Calculated properties

a dielectric-dependent hybrid+SOC run on β-Ga0.75Al1.25O3/β-Ga0.5Al1.5O3 heterojunction on β-Ga0.75Al1.25O3(010) (remark: this method failed a lab check: barrier for holes) finished: valence band offset of β-Ga0.75Al1.25O3 with respect to β-Ga0.5Al1.5O3 = 0.078 eV